Computed values

Sc3ZrBi2 [P-4m2] by r2SCAN -> log moment slope with log volume 2.68, hydrostatic bulk modulus 73.7 GPa
Sc6MnBi2 [P-62m, no. 189] by r2SCAN -> log moment slope with log volume 1.02
GdP [Fm-3m] by r2SCAN -> log moment slope with log volume 0.01, hydrostatic bulk modulus 85.0 GPa
Ti2Fe4Al3 [P-3m1] by r2SCAN -> log moment slope with log volume 4.24, hydrostatic bulk modulus 158 GPa
MnNiSb2 [P-3m1, no. 164] by r2SCAN -> log moment slope with log volume 0.84, hydrostatic bulk modulus 77.9 GPa
Bi2NiF8 [C2/m, no. 12] by r2SCAN+U+rVV10 -> log moment slope with log volume 0.01, hydrostatic bulk modulus 37.3 GPa
Sr2MnN3 [P-1, no. 2] by r2SCAN -> log moment slope with log volume 0.96, hydrostatic bulk modulus 92.4 GPa
Ti13Si3 [Pmm2] by r2SCAN -> log moment slope with log volume 5.29
Sr3GaIrO7 [Cm, no. 8] by r2SCAN -> log moment slope with log volume 0.11, hydrostatic bulk modulus 120 GPa
ZrTiSi [P4/nmm, no. 129] by r2SCAN -> log moment slope with log volume 1.22, hydrostatic bulk modulus 136 GPa
Ca4NiGa [C2/c, no. 15] by r2SCAN -> log moment slope with log volume 1.99, hydrostatic bulk modulus 26.5 GPa
LaYSc4 [Cmcm] by r2SCAN -> log moment slope with log volume 3.39, hydrostatic bulk modulus 43.7 GPa